Formula & Space group & Functional & Result \\
\hline
HfCo₆Ge₆ & P6/mmm & PET-OMat-S (machine-learned potential) & unit cell volume 171.4 Å³; number of atoms in the cell 13 \\
rock-salt AgF & - & r2SCAN & unit cell volume (8 atoms) 119.0 Å³ \\
HfTiAl₂ & P4/mmm & PBEsol & unit cell volume 68.21 Å³; number of formula units Z 1 \\
Ta₄W₃As₂ & I4/mmm & r2SCAN & unit cell volume (Z = 2) 308.0 Å³; volume per atom 17.11 Å³ \\
BaNiP2O7 & P21/c & r2SCAN+U & unit cell volume 590.9 Å³; number of formula units Z 4 \\
ZrRuC & P6̄2m & MS0 & unit cell volume (Z = 3) 113.4 Å³; volume per atom 12.60 Å³ \\
Ta₂Nb₃Mo & Amm2 & PET-OMAD-S (machine-learned potential) & unit cell volume (Z = 2) 205.9 Å³; volume per atom 17.15 Å³ \\
Sc₄P & Pbcm & r2SCAN & unit cell volume (Z = 4) 441.4 Å³ \\
Ti4Nb3WCu4 & I4mm & PBEsol & unit cell volume (24 atoms) 357.1 Å³ \\
TaW₂Mo & P4mm & PBEsol & unit cell volume (4 atoms) 63.98 Å³; volume per atom 16.00 Å³ \\
AgCuCdSnS₄ & I4̄ & LDA & unit cell volume 346.2 Å³; number of formula units Z 2 \\
Mg₅Rh₂Pt₄Sn & P4/mmm & PBEsol & unit cell volume (Z = 1) 185.6 Å³; volume per atom 15.47 Å³ \\